Computed values

Task: estimate the r²SCAN and HSE06 result for BaMnPF (P4/nmm).
Answer: strongest infrared line 273 cm-1, strongest infrared line's intensity 558 km/mol, total infrared intensity 1335 km/mol and highest polar longitudinal frequency 365 cm-1

Q: What does r²SCAN+U give for Fr2Cu3NiF10 (P-1)?
A: The energy above hull is 0.0 meV/atom, the density is 5.79 g/cm³ and the formation energy with spin-orbit coupling is -2.240 eV/atom.

Q: What does r2SCAN give for Cr2CoNi (Pmmm)?
A: The net magnetic moment is 0.00 μB per atom.

Task: estimate the r2SCAN result for SrCuZn2 (No. 160).
Answer: plasma frequency 5.88 eV, rms Fermi velocity 8.44 ×10⁵ m/s, resistivity times mean free path 13.0 ×10⁻¹⁶ Ω m², lowest plasma frequency 3.40 eV, highest plasma frequency 6.79 eV and resistivity times mean free path along best axis 10.2 ×10⁻¹⁶ Ω m²